## RuAl2 (space group I4/mmm), +2% uniaxial strain along [110], other dimensions held
PBEsol results
power reflection coefficient at 589 nm: 45.19 %
n at 589 nm: 4.923
absorption index k at 589 nm: 0.919
n at 193 nm: 2.061
absorption index k at 193 nm: 2.984

## GaPbNb4C2 (space group P-6m2, No. 187)
LDA results
power reflection coefficient at 589 nm: 49.82 %
n at 589 nm: 3.535
absorption index k at 589 nm: 2.759
n at 193 nm: 1.821
absorption index k at 193 nm: 2.602